Calculated properties

* spinel magnesium ferrite: r2SCAN+U unit-cell volume (Z = 8) 607.0 Å³, volume per atom 10.84 Å³
* Y2Sc2GaN5 [Immm]: hybrid DFT (HSE06) unit-cell volume (20 atoms) 247.7 Å³
* Mg2ZnN2 [I4/mmm]: TM unit-cell volume (10 atoms) 117.7 Å³
* HgBeO2 [I-4m2]: r2SCAN+rVV10 unit-cell volume 95.28 Å³, number of formula units Z 2
* Cu5FeO8 [F-43m]: r2SCAN+U unit-cell volume 562.2 Å³, number of formula units Z 4
* Ca5(BO3)3F [Cm]: rev-vdW-DF2 unit-cell volume (Z = 2) 453.2 Å³
* Mg2Zn3S4Se [Cm]: hybrid DFT (HSE06) unit-cell volume (20 atoms) 433.3 Å³
* Ag2Ga3Al3 [R32]: DFT-PBEsol unit-cell volume (hexagonal axes) 404.2 Å³, number of formula units Z 3
* Cs4Mn3V4O15 [C2/m]: DFT (r2SCAN) unit-cell volume (Z = 2) 975.0 Å³, volume per atom 18.75 Å³
* Co3Pd5 [P4/nmm]: DFT (r2SCAN) unit-cell volume (16 atoms) 217.3 Å³
* Li2ZnSiS2Te2 [C2]: DFT (r2SCAN) unit-cell volume (Z = 2) 374.0 Å³
* Mg2Y6C [C2/m]: DFT-PBEsol unit-cell volume 477.8 Å³, number of atoms in the cell 18
* WCu3 [Pm-3m]: CHGNet 0.3.0 (machine-learned potential) unit-cell volume (4 atoms) 50.88 Å³, volume per atom 12.72 Å³
* V2CuCS2 [P3m1]: TPSS unit-cell volume (6 atoms) 76.70 Å³
* PtGe [P213]: hybrid DFT (HSE06) unit-cell volume 129.7 Å³, number of formula units Z 4
* ScNiAs [F-43m]: DFT (LDA) unit-cell volume 184.8 Å³, number of formula units Z 4
* RuSn [Pm-3m]: DFT (r2SCAN) unit-cell volume (Z = 1) 33.02 Å³
* Zn3Se2S [Cc]: DFT (r2SCAN) unit-cell volume 519.1 Å³, number of formula units Z 4
* Hf3Al [Pm-3n]: SG4 unit-cell volume 160.3 Å³, number of atoms in the cell 8, volume per atom 20.04 Å³
* Ga2AlN3 [I-4m2]: WC unit-cell volume (Z = 2) 134.3 Å³, volume per atom 11.19 Å³
* Mn3B4 [Immm]: DFT (r2SCAN) unit-cell volume (Z = 2) 113.8 Å³
* Cs2AgF3 [Immm]: PET-MAD-S 1.6 (machine-learned potential) unit-cell volume 266.8 Å³, number of atoms in the cell 12, volume per atom 22.23 Å³
* AuAg4Sb [P2/m]: hybrid DFT (HSE06) unit-cell volume 112.8 Å³, number of atoms in the cell 6
* NbAl [P2_13]: DFT-PBEsol unit-cell volume (Z = 4) 135.9 Å³, volume per atom 16.99 Å³
* BaSr4Ti5O15 [P4/mmm]: hybrid DFT (HSE06) unit-cell volume 299.2 Å³, number of atoms in the cell 25
* Fe13Ge3 [Pm-3m]: PET-OMat-S (machine-learned potential) unit-cell volume (Z = 1) 186.7 Å³, volume per atom 11.67 Å³
* MgPt4Ga [I4/mmm]: DFT (r2SCAN) unit-cell volume (24 atoms) 361.7 Å³
* Ni2CuSe6 [C2/m]: DFT-PBEsol unit-cell volume (Z = 2) 313.0 Å³
* UPdGe [P-62m]: DFT (r2SCAN) unit-cell volume (Z = 3) 181.2 Å³, volume per atom 20.13 Å³
* Ag2Al2Te3S [C2]: DFT (r2SCAN) unit-cell volume 448.6 Å³, number of formula units Z 2
* Ni3P [I-4]: DFT (r2SCAN) unit-cell volume (32 atoms) 339.8 Å³
* cubic boron nitride: DFT-PBEsol unit-cell volume (Z = 4) 46.94 Å³, volume per atom 5.868 Å³